Computed values

[PBEsol] GaAl6P4As3 [R3m]: lowest optical phonon frequency at Γ (imaginary shown as negative) = 43.94 1/cm, average electronic part of the relative permittivity = 9.151, long-wavelength refractive index n∞ averaged over polarisation directions = 3.025